Simulation summary

We ran vdW-DF2 on ZnAu2Ni in #47 and found that its unit cell volume is 68.22 Å³ and its number of formula units Z is 1.